Simulation summary

CaFe4Al8 (space group I4/mmm)
functional: DFT-r2SCAN
net magnetic moment μ: 0.61 μ_B/atom

Sr6CeO8 (space group Fm-3m)
functional: DFT-HSE06
net magnetic moment μ: 0.00 μ_B/atom

RhCo(001) surface (space group I4_1/amd), slab thickness = 12.9 Å
functional: DFT-HSE06
net magnetic moment μ: 1.60 μ_B/atom

LiZr4S7 (space group R3m)
functional: r²SCAN+rVV10
net magnetic moment μ: 0.00 μ_B/atom

Ca7B2 (space group Fmm2)
functional: DFT-r2SCAN
remark: the magnetic order is undecided
net magnetic moment μ: 0.02 μ_B/atom

Ba3Ag4Cd4 (space group Immm)
functional: DFT-r2SCAN
net magnetic moment μ: 0.00 μ_B/atom

EuOF (space group P4/nmm)
functional: DFT-r2SCAN
net magnetic moment μ: 2.00 μ_B/atom

CuPdO2 (space group Pmmm)
functional: DFT-r2SCAN
net magnetic moment μ: 0.00 μ_B/atom

Mg3Fe4V6O24 (space group P-1)
functional: r²SCAN+U
net magnetic moment μ: 0.00 μ_B/atom

ThN2 (space group Pa-3)
functional: DFT-r2SCAN
net magnetic moment μ: 0.00 μ_B/atom

Hf2GeAs3 (space group P-4m2)
functional: DFT-r2SCAN
net magnetic moment μ: 0.00 μ_B/atom

Gd4UN5 (space group I4/m)
functional: DFT-r2SCAN
net magnetic moment μ: 0.00 μ_B/atom